tetragonal NbWAl₆ in P4/mmm; DFT (r2SCAN); calculated energy gap including spin-orbit interaction 0.00 eV
HfCuIn in Cmcm; DFT (r2SCAN); calculated energy gap including spin-orbit interaction 0.00 eV
tetragonal YPdAuSi₂ in I4̄m2; DFT (r2SCAN); calculated energy gap including spin-orbit interaction 0.00 eV
Ni3Co2Sb(PO4)6 in P1; r2SCAN+U; calculated energy gap including spin-orbit interaction 0.00 eV
cubic Ni₂₄Ir₅ in I4̄3m; DFT (r2SCAN); calculated energy gap including spin-orbit interaction 0.00 eV
Sr3Ir4Ge4 in I-43m; DFT (r2SCAN); calculated energy gap including spin-orbit interaction 0.00 eV
Ca0.369Sr0.631O in Fm-3m, random alloy; hybrid DFT (HSE06); calculated energy gap including spin-orbit interaction 4.91 eV; calculated direct band gap 5.09 eV; calculated bandgap bowing coefficient b 0.23 eV
Cu5InSi2Se8 in P1; r2SCANh; calculated energy gap including spin-orbit interaction 0.65 eV; D_calc 5.37 g/cm^3; decomposition energy (negative if stable) 33 meV atom⁻¹
ThRhAl in P-62m; DFT (r2SCAN); calculated energy gap including spin-orbit interaction 0.00 eV
monoclinic rhenium dinitride in P2₁/c; DFT (r2SCAN); calculated energy gap including spin-orbit interaction 0.00 eV
Mg0.5Zn0.5V2O6 in C2/m, random alloy; hybrid DFT (HSE06); calculated energy gap including spin-orbit interaction 3.97 eV; calculated direct band gap 4.00 eV; calculated bandgap bowing coefficient b 0.10 eV
monoclinic Ag₅BiSe₅ in C2/m; DFT (r2SCAN); calculated energy gap including spin-orbit interaction 0.00 eV
monoclinic BaRhPdBi₂ in P2₁/m; r2SCAN+rVV10; calculated energy gap including spin-orbit interaction 0.00 eV
orthorhombic Ba₂AuSe in Cmcm; r2SCAN+rVV10; calculated energy gap including spin-orbit interaction 0.00 eV
monoclinic Ni₃IrGa₂ in P2/m; DFT (r2SCAN); calculated energy gap including spin-orbit interaction 0.00 eV
AgIn₀.₂₃₃Al₀.₇₆₇O₂ in R3̄m, disordered solid solution; hybrid DFT (HSE06); calculated energy gap including spin-orbit interaction 2.49 eV; lowest direct bandgap Eg^dir at the computed k-points 4.19 eV; calculated bandgap bowing coefficient b 0.16 eV
monoclinic Sr₂Pd₆BiSb in C2/m; DFT (r2SCAN); calculated energy gap including spin-orbit interaction 0.00 eV
InAsSb (Sb fraction 0.111) in F4̄3m, disordered solid solution; hybrid DFT (HSE06); calculated energy gap including spin-orbit interaction 0.23 eV; calculated bandgap bowing coefficient b 0.67 eV; SOC-corrected bandgap bowing parameter 0.74 eV
orthorhombic Sc₃Mg₂Hf₂ in Cmmm; DFT (r2SCAN); calculated energy gap including spin-orbit interaction 0.00 eV
orthorhombic ZrTiAs₂Te₂ in Imm2; DFT (r2SCAN); calculated energy gap including spin-orbit interaction 0.00 eV
half-Heusler ScPtBi; DFT (r2SCAN); calculated energy gap including spin-orbit interaction 0.00 eV
rhombohedral Al₂TeSe in R3m, gap: G0W0, wavelength: 589, thickness: 500; G0W0 from r2SCAN (with r2SCAN's spin-orbit coupling added); calculated energy gap including spin-orbit interaction 2.11 eV; calculated difference between the minimum direct and fundamental band gaps including spin–orbit coupling 0.41 eV
tetragonal La₂EuZnO₅ in I4/mcm; hybrid DFT (HSE06); calculated energy gap including spin-orbit interaction 2.53 eV
orthorhombic PaU₂S₆ in Immm; DFT (r2SCAN); calculated energy gap including spin-orbit interaction 0.00 eV
MgTeSe (Se fraction 0.625) in P6₃mc, disordered solid solution; hybrid DFT (HSE06); calculated energy gap including spin-orbit interaction 2.95 eV
orthorhombic TiW in Pbcm; DFT (r2SCAN); calculated energy gap including spin-orbit interaction 0.00 eV
tetragonal Mg₂PtAg in P4/mmm; DFT (r2SCAN); calculated energy gap including spin-orbit interaction 0.00 eV
tetragonal AgMg₂GeTe₄ in I4̄2m; r2SCAN+rVV10; calculated energy gap including spin-orbit interaction 0.00 eV
rhombohedral MnHf₄S₈ in R3̄m; DFT (r2SCAN); calculated energy gap including spin-orbit interaction 0.00 eV
tetragonal SrMg₉Au₂ in I4₁/amd; DFT (r2SCAN); calculated energy gap including spin-orbit interaction 0.00 eV
Mg8CuAu2 in Immm; DFT (r2SCAN); calculated energy gap including spin-orbit interaction 0.00 eV
orthorhombic Ca₂PdPt₂ in Immm; DFT (r2SCAN); calculated energy gap including spin-orbit interaction 0.00 eV